Computed values

When holes in orthorhombic barium indium gallium oxide (Ba₂InGaO₅) in #74 is calculated with r2SCAN+SOC, the max. power factor/τ (T = 300 K) is 7.6 ×10¹⁰ W/(m K² s), the max. power factor/τ (T = 600 K) is 14 ×10¹⁰ W/(m K² s) and the max. power factor/τ (T = 900 K) is 20 ×10¹⁰ W/(m K² s).
We ran r2SCAN+SOC on holes in CaAg2MgF6 in P21/c (remark: The holes are so heavy that they may hop rather than move in bands, which the calculation assumes) and found that its max. power factor/τ (T = 300 K) is 3.6 ×10¹⁰ W/(m K² s), its max. power factor/τ (T = 600 K) is 3.1 ×10¹⁰ W/(m K² s) and its max. power factor/τ (T = 900 K) is 3.0 ×10¹⁰ W/(m K² s).
We ran HSE06+SOC on electrons in NiP2Se6 in C2 and found that its max. power factor/τ (T = 300 K) is 15 ×10¹⁰ W/(m K² s), its max. power factor/τ (T = 600 K) is 32 ×10¹⁰ W/(m K² s) and its max. power factor/τ (T = 900 K) is 40 ×10¹⁰ W/(m K² s).
When conduction electrons in tetragonal barium strontium bismuth oxide (BaSr₃Bi₂O) in #107 is calculated with HSE06+SOC, the max. power factor/τ (T = 300 K) is 2.5 ×10¹⁰ W/(m K² s), the max. power factor/τ (T = 600 K) is 6.4 ×10¹⁰ W/(m K² s) and the max. power factor/τ (T = 900 K) is 12 ×10¹⁰ W/(m K² s).
When holes in CaAsO3 in P-1 is calculated with r2SCAN+SOC, the max. power factor/τ (T = 300 K) is 8.5 ×10¹⁰ W/(m K² s), the max. power factor/τ (T = 600 K) is 11 ×10¹⁰ W/(m K² s) and the max. power factor/τ (T = 900 K) is 11 ×10¹⁰ W/(m K² s).
When holes in PbBPO5 in P3121 is calculated with r2SCAN+SOC, the max. power factor/τ (T = 300 K) is 15 ×10¹⁰ W/(m K² s), the max. power factor/τ (T = 600 K) is 17 ×10¹⁰ W/(m K² s) and the max. power factor/τ (T = 900 K) is 19 ×10¹⁰ W/(m K² s).
We ran HSE06+SOC on conduction electrons in tetragonal IrGa₃ intermetallic in #136 and found that its max. power factor/τ (T = 300 K) is 8.3 ×10¹⁰ W/(m K² s), its max. power factor/τ (T = 600 K) is 27 ×10¹⁰ W/(m K² s) and its max. power factor/τ (T = 900 K) is 51 ×10¹⁰ W/(m K² s).
We ran r2SCAN+SOC on conduction electrons in hexagonal potassium molybdenum sulfide (KMo₃S₃) in #176 (remark: The undoped crystal's own electrons and holes change the coefficient by 10 μV/K or more up to 10²⁰ per cm³ at 300 K, up to 10²⁰ at 600 K and up to 10²⁰ at 900 K, and the second set's often at heavier doping and lower temperature too. Those values hang on the overlap, and on giving electrons and holes the same relaxation time. r2SCAN can close a real gap. HSE06 gives these bands no gap) and found that its max. power factor/τ (T = 600 K) is 4.0 ×10¹⁰ W/(m K² s) and its max. power factor/τ (T = 900 K) is 2.0 ×10¹⁰ W/(m K² s).
When conduction electrons in hexagonal YMgAl intermetallic in #189 is calculated with r2SCAN+SOC (remark: The undoped crystal's own electrons and holes change the coefficient by 10 μV/K or more up to 10²¹ per cm³ at 300 K, up to 10²¹ at 600 K and up to 10²¹ at 900 K, and the second set's often at heavier doping and lower temperature too. Those values hang on the overlap, and on giving electrons and holes the same relaxation time. r2SCAN can close a real gap. HSE06 gives these bands no gap), the max. power factor/τ (T = 300 K) is 4.2 ×10¹⁰ W/(m K² s), the max. power factor/τ (T = 600 K) is 13 ×10¹⁰ W/(m K² s) and the max. power factor/τ (T = 900 K) is 18 ×10¹⁰ W/(m K² s).
We ran HSE06+SOC on holes in trigonal molybdenum sulfoselenide in #164 and found that its max. power factor/τ (T = 300 K) is 4.0 ×10¹⁰ W/(m K² s), its max. power factor/τ (T = 600 K) is 9.0 ×10¹⁰ W/(m K² s) and its max. power factor/τ (T = 900 K) is 14 ×10¹⁰ W/(m K² s).
We ran HSE06+SOC on conduction electrons in rhombohedral Ca₃GeN₃ in #148 and found that its max. power factor/τ (T = 300 K) is 3.9 ×10¹⁰ W/(m K² s), its max. power factor/τ (T = 600 K) is 10 ×10¹⁰ W/(m K² s) and its max. power factor/τ (T = 900 K) is 16 ×10¹⁰ W/(m K² s).
When conduction electrons in monoclinic ordered CaHf₀.₅Zr₀.₅O₃ in #14 is calculated with r2SCAN+SOC, the maximum power factor divided by relaxation time at 300 K with a Seebeck coefficient magnitude of at least 100 μV/K is 8.6 ×10¹⁰ W/(m K² s).
When holes in rhombohedral Ba₄Nb₂TeO₁₂ in #160 is calculated with HSE06+SOC (remark: The holes are so heavy that they may hop rather than move in bands, which the calculation assumes), the max. power factor/τ (T = 300 K) is 20 ×10¹⁰ W/(m K² s), the max. power factor/τ (T = 600 K) is 25 ×10¹⁰ W/(m K² s) and the max. power factor/τ (T = 900 K) is 25 ×10¹⁰ W/(m K² s).
We ran r2SCAN+SOC on electrons in NdVO4 in I41/amd and found that its max. power factor/τ (T = 300 K) is 4.3 ×10¹⁰ W/(m K² s), its max. power factor/τ (T = 600 K) is 12 ×10¹⁰ W/(m K² s) and its max. power factor/τ (T = 900 K) is 19 ×10¹⁰ W/(m K² s).
When holes in monoclinic ordered CuInSe₀.₅S₁.₅ in #5 is calculated with r2SCAN+SOC (remark: The undoped crystal's own electrons and holes change the coefficient by 10 μV/K or more up to 10¹⁹ per cm³ at 600 K and up to 10²⁰ at 900 K, and the second set's often at heavier doping and lower temperature too. Those values, of which some even have their sign reversed, hang on the gap, and on giving electrons and holes the same relaxation time. r2SCAN usually makes a gap too narrow. HSE06 gives these bands a gap of 1.09 eV), the max. power factor/τ (T = 300 K) is 16 ×10¹⁰ W/(m K² s), the max. power factor/τ (T = 600 K) is 43 ×10¹⁰ W/(m K² s) and the max. power factor/τ (T = 900 K) is 63 ×10¹⁰ W/(m K² s).
When conduction electrons in orthorhombic lead(II) zirconate in #62 is calculated with r2SCAN+SOC, the max. power factor/τ (T = 300 K) is 5.7 ×10¹⁰ W/(m K² s), the max. power factor/τ (T = 600 K) is 19 ×10¹⁰ W/(m K² s) and the max. power factor/τ (T = 900 K) is 34 ×10¹⁰ W/(m K² s).